{"formula": "Hf2IrGe", "sg": "P21/m", "xc": "r2SCAN", "field gradient Vzz (Ge) [×10²¹ V/m²]": -4.11, "field gradient's asymmetry (Ge)": 0.93, "quadrupole coupling size (Ge) [MHz]": 19.5, "highest NQR line (Ge) [MHz]": 3.00}
{"formula": "Ba₄Zn₂Al₃", "sg": "C2/m", "xc": "r2SCAN", "field gradient Vzz (Zn) [×10²¹ V/m²]": -3.63, "quadrupole coupling size (Zn) [MHz]": 10.7, "highest NQR line (Zn) [MHz]": 3.16}
{"formula": "antiperovskite Ba3SnO", "sg": "Pm-3m", "xc": "r2SCAN+rVV10", "field gradient Vzz (Ba) [×10²¹ V/m²]": -11.9, "field gradient's asymmetry (Ba)": 0.00, "quadrupole coupling size (Ba) [MHz]": 67.7, "highest NQR line (Ba) [MHz]": 33.8, "field gradient Vzz (Sn) [×10²¹ V/m²]": 0.00, "field gradient Vzz (O) [×10²¹ V/m²]": 0.00}
{"formula": "CsLiBi2Se4", "sg": "Cmcm", "xc": "r2SCAN+rVV10", "field gradient Vzz (Cs) [×10²¹ V/m²]": -4.12, "field gradient's asymmetry (Cs)": 0.40, "quadrupole coupling size (Cs) [MHz]": 0.342, "highest NQR line (Cs) [MHz]": 0.072, "field gradient Vzz (Li) [×10²¹ V/m²]": -0.095, "field gradient's asymmetry (Li)": 0.41}
{"formula": "La₂Pt₄Zn₅", "sg": "Fmmm", "xc": "r2SCAN", "field gradient Vzz (La) [×10²¹ V/m²]": 19.6, "field gradient's asymmetry (La)": 0.22, "quadrupole coupling size (La) [MHz]": 97.6, "highest NQR line (La) [MHz]": 20.8}
{"formula": "Sr₃Sc₂ZrAs₆", "sg": "C2/m", "xc": "r2SCAN+rVV10", "field gradient Vzz (Sc) [×10²¹ V/m²]": -0.16, "field gradient's asymmetry (Sc)": 0.08, "quadrupole coupling size (Sc) [MHz]": 0.873, "highest NQR line (Sc) [MHz]": 0.187, "field gradient Vzz (Zr) [×10²¹ V/m²]": 0.02}
{"formula": "AgV₃O₈", "sg": "C2/m", "xc": "r2SCAN", "field gradient Vzz (Ag) [×10²¹ V/m²]": 7.17, "field gradient's asymmetry (Ag)": 0.99}
{"formula": "Ba2FeRuO6", "sg": "Fm-3m", "xc": "r2SCAN+U", "field gradient Vzz (Ru) [×10²¹ V/m²]": -0.143, "field gradient's asymmetry (Ru)": 0.00, "quadrupole coupling size (Ru) [MHz]": 1.59, "highest NQR line (Ru) [MHz]": 0.476, "field gradient Vzz (O) [×10²¹ V/m²]": 9.37, "field gradient's asymmetry (O)": 0.00}